Y3PtPd2In3 (P-62m), (10-10) surface, 13.1 Å film by DFT-r2SCAN -> surface energy σ 1.34 J m⁻²
CuIrNi4 (C2/m) by DFT-r2SCAN -> plasma frequency 4.36 eV, rms electron group velocity at EF 2.75 ×10⁵ m/s, resistivity–mean free path product (ρλ) 9.24 ×10⁻¹⁶ Ω m², ωp,min 3.88 eV, max. plasma freq. 4.58 eV, resistivity scaling figure of merit ρλ for the best axis 8.34 ×10⁻¹⁶ Ω m²
AlAuNi2 (P4/mmm) by DFT-r2SCAN -> intensity reflection coefficient at 450 nm 55 %, intensity reflection coefficient at 550 nm 60 %, intensity reflection coefficient at 633 nm 63 %, intensity reflection coefficient at 650 nm 64 %
F6Ga3O6RbSe2 (P63mc) by DFT-r2SCAN -> ΔHf -2.12 eV per atom
ordered HfSb0.5As0.25P0.25 (P-3m1) by r2SCAN+SOC -> cell volume per atom 21.1 Å³/atom
ordered In0.5Ga0.5Sb (Pmc21) by HSEsol -> theoretical bandgap energy 0.31 eV; vs expt.: In0.5Ga0.5Sb (alloy, F-43m): band gap 0.43 eV
AuFe2V2 (P4/mbm) by DFT-r2SCAN -> Curie point temperature 1190 K, magnetic ordering temperature in the mean-field approximation 1990 K, ΘCW -4020 K, magnon band width 650 meV
ordered Cs0.5K0.5RbTe (P-3m1) by DFT-HSE06 -> theoretical bandgap energy 2.42 eV
La2CoRh3As4 (P-4m2) by DFT-r2SCAN -> net spin moment 0.00 μ_B/atom
monoclinic lanthanum vanadate, electrons by HSE06 + spin-orbit coupling -> (PF/τ)_max (300 K) 14 ×10¹⁰ W/(m K² s), (PF/τ)_max (600 K) 16 ×10¹⁰ W/(m K² s), (PF/τ)_max (900 K) 15 ×10¹⁰ W/(m K² s)
MoZn2 (R-3m) by DFT-HSE06 (remark: without LO-TO splitting) -> highest-frequency Γ mode without LO–TO splitting 233 cm⁻¹
Br6CdU (C2/m) by r2SCAN+rVV10 -> energy separation between the spin-up and spin-down valence band maxima 1.26 eV, onset of opposite-spin states above the bottom of the conduction band 0.87 eV
Au2LaZn (Pnma) by DFT-r2SCAN -> distance between the nearest gold and zinc atoms 2.65 angstrom, distance between the nearest lanthanum and zinc atoms 3.14 angstrom
Hf2N2Se (P63/mmc) by DFT-r2SCAN -> mean vibrational wavenumber of the Hf sublattice 151 cm⁻¹, mean vibrational wavenumber of the N sublattice 547 cm⁻¹, mean vibrational wavenumber of the Se sublattice 164 cm⁻¹
cubic Laves phase Cr2Nb, -2.4% uniaxial strain along [110] by DFT-r2SCAN -> D(E) averaged from about 0.2 eV below to about 0.2 eV above EF 0.978 states/eV per atom, strain energy per atom 4.638 meV per atom, uniaxial stress σ (positive in tension) -4.612 GPa
Ag2LiS4V (I-42m) by r2SCAN shifted to the HSE06 gap -> RI (long-wavelength limit) 2.88, high-frequency dielectric constant 8.31, index of refraction at 589 nm 3.87, long-wavelength birefringence 0.239, birefringence Δn at 589 nm 0.722, threshold energy for direct absorption of 1 per micrometer 1.58 eV
amorphous AlMgO (atomic ratio Al:Mg:O = 28.6:14.3:57.1), C_O defect by DFT-HSE06 (remark: this method missed its lab check; a learned potential made the glass; only 3 of 6 sites gave a value) -> σ[ε_vert(0→-1) − E_VBM] over sites 0.18 eV
Cl6I2Na3U (C2/m) by r2SCAN+U -> effective mass of electrons 41.00 m₀
In2Se5 (Cc) by r2SCAN and r2SCAN+rVV10 -> n (E ∥ b) 2.710, n for E ∥ (θ = 17° from z, φ = 180° from x) 2.766, n for E ∥ (θ = 73° from z, φ = 0° from x) 2.853
CrTa3S6 (P6322) by DFT-HSE06 -> theoretical bandgap energy 0.00 eV; vs expt.: band gap 0 eV (metallic, no gap)
Bi2O3 (P-421c) by DFT-r2SCAN -> ordinary refractive index 2.381, refractive index nc (E ∥ c) 2.409; vs expt.: Bi2O3 (P21/c): refractive index 2.45 (at 589 nm); Bi2O3 (monoclinic, P21/c): refractive index 2.45 (at 589 nm, only one index listed)
O2Sc2Se (P-3m1) by DFT-r2SCAN -> effective mass of electrons 0.80 m₀
MgRuZn2 (P4/mmm) by DFT-r2SCAN -> theoretical bandgap energy 0.00 eV
Co2IrAl4 (R-3m) by DFT-r2SCAN -> EFG Vzz (Co) 0.62 ×10²¹ V/m², Co quadrupolar coupling constant CQ (absolute value) 6.27 MHz, highest zero-field quadrupole resonance frequency of the Co nuclei 1.31 MHz